{"formula": "AlInPSb", "sg": "Cm, monoclinic", "xc": "PET-MAD-S 1.6 (machine-learned potential)", "unit-cell volume [Å³]": 435.7, "number of atoms in the cell": 16}
{"formula": "Ba2TiTaO6", "sg": "Fm-3m, cubic", "xc": "DFT-PBEsol", "cell volume (Z = 4) [Å³]": 527.1, "volume per atom [Å³]": 13.18}
{"formula": "Mg5Mo4Re2O24", "sg": "P-1", "xc": "DFT (r2SCAN)", "unit cell volume (Z = 1) [Å³]": 673.8}
{"formula": "NaCdIrH6", "sg": "F-43m, cubic", "xc": "DFT-PBEsol", "unit-cell volume (36 atoms) [Å³]": 329.1}
{"formula": "PbNd3Sn3TaO14", "sg": "C2/c, monoclinic", "xc": "DFT (r2SCAN)", "cell volume (88 atoms) [Å³]": 1206, "volume per atom [Å³]": 13.70}
{"formula": "LaYMg", "sg": "Cmcm, orthorhombic", "xc": "DFT (r2SCAN)", "unit cell volume (12 atoms) [Å³]": 378.0}
{"formula": "KAu2SbSe4", "sg": "I-42m, tetragonal", "xc": "PET-OMat-S (machine-learned potential)", "cell volume V [Å³]": 458.9, "number of formula units Z": 2}
{"formula": "ZrPdSn", "sg": "P63mc", "xc": "DFT-PBEsol", "volume of the unit cell [Å³]": 117.8, "number of atoms in the cell": 6}
{"formula": "CaCo2As2", "sg": "I4/mmm, tetragonal", "xc": "SevenNet-l3i5 (machine-learned potential)", "conventional cell volume (Z = 2) [Å³]": 166.5}
{"formula": "Fe4Ni5Zn", "sg": "Pmmm, orthorhombic", "xc": "DFT (r2SCAN)", "unit cell volume (Z = 1) [Å³]": 112.8, "volume per atom [Å³]": 11.28}
{"formula": "RbYSc2Se5", "sg": "P2_1/m, monoclinic", "xc": "r2SCAN+rVV10", "volume of the conventional unit cell (18 atoms) [Å³]": 489.8}
{"formula": "C12N2F10", "sg": "C2/c", "xc": "r2SCAN+rVV10", "conventional cell volume (Z = 4) [Å³]": 1063}